Simulation summary

orthorhombic Cs2LiNd(BO3)2 in Pbcm, orthorhombic | r2SCAN meta-GGA | mean Bader charge on cesium atoms: 0.86 e | mean Bader charge on lithium atoms: 0.90 e | mean Bader charge on neodymium atoms: 2.24 e | mean Bader charge on boron atoms: 2.38 e | mean Bader charge on oxygen atoms: -1.60 e
orthorhombic Ba4Y2Fe2O11(110) surface in Pmc21, orthorhombic, O termination above 2 O | r2SCAN+U | average surface stress (fxx + fyy)/2 (positive in tension): -0.4 N/m